SrCa3Rh (P-1), (001) surface, 7.0 Å film; hybrid DFT (HSE06) (remark: doubtful: it includes the strain energy of another functional's geometry); surface energy σ 0.46 J m⁻²
orthorhombic Rh3Ni2Mn (Cmmm, No. 65); DFT (r2SCAN); resistivity–mean free path product along the worst axis 13.2 ×10⁻¹⁶ Ω m²
hexagonal Co2TaAs3 (P-6m2, No. 187); r2SCAN+rVV10 (remark: the magnetic order is undecided); maximum magnetic moment on an individual atom 0.37 μB; volume magnetization μ0M 0.00 T; spin polarization ratio at the Fermi energy (absolute value) 0.00 %; energy of the lowest non-ferromagnetic order relative to the ferromagnetic state -2 meV per magnetic atom
Sr2IrPd3As4 (P-4m2); DFT (r2SCAN); volume magnetization μ0M 0.013 T; spin polarization at the Fermi level 5 %
orthorhombic PtPr (Pnma, No. 62); DFT (r2SCAN); mean imaginary part of the interband dielectric function from 800 to 2500 nm 31
rock salt tin(II) selenide (Fm-3m, No. 225); hybrid DFT (HSE06); theoretical density 6.06 g cm⁻³; energy relative to competing phases 41 meV atom⁻¹; vs experiment: SnSe (orthorhombic, Pnma): density = 6.179 g/cm³ (300 K)
monoclinic CdLiKO2 (C2/m, No. 12); MACE-MPA-0+D3(BJ) (machine-learned potential) (remark: without LO-TO splitting); highest optical phonon frequency at Γ 491 cm^-1
CdGe7P2 (I-4m2); r2SCANh; net magnetic moment μ 0.00 Bohr magnetons per atom
SbTeCl (P3m1), neutral Te interstitial, 27-atom cell, from the pure elements; r2SCAN+D4 (remark: doubtful: it includes the strain energy of another functional's geometry); ΔEf 1.87 eV
tetragonal RuCo3Sc4 (P4/mmm, No. 123), double counting: fixed, kelvin: 600; r2SCAN+DMFT at 600 K with a fixed double counting, paramagnetic; paramagnetic DMFT band gap 0.0 eV; DMFT mass enhancement 1.25; max. long-lived local moment mz (DMFT, PM phase) 0.14 μB; largest unscreened (instantaneous) local moment along one axis within DMFT 1.38 μB
orthorhombic RuTm2B6 (Pbam, No. 55); DFT (r2SCAN); B0 218 GPa
monoclinic Al2Au4Ca3 (C2/m, No. 12); DFT (r2SCAN); shear modulus 23.4 GPa; tensile modulus 62.8 GPa; lateral contraction ratio ν 0.34; theoretical density 8.02 g cm⁻³; bulk modulus 64.1 GPa; universal anisotropy index A^U 0.76
BeTe(110)/Si(110) stack; r2SCAN+rVV10 with dielectric-dependent hybrid r2SCAN band edges (remark: this method missed its lab check); conduction-band edge of BeTe above that of Si 1.11 eV
LiCl (F-43m), (110) surface, 7.7 Å film; hybrid DFT (HSE06); surface ionization energy 8.55 eV
orthorhombic CoSr2O3 (Immm, No. 71), constrained to the Ca2CoO3 lattice; DFT (PBEsol); net magnetic moment μ 0.17 Bohr magnetons per atom
tetragonal Al2OsFe5 (P-4m2, No. 115); DFT (r2SCAN); V/N 12.4 Å³/atom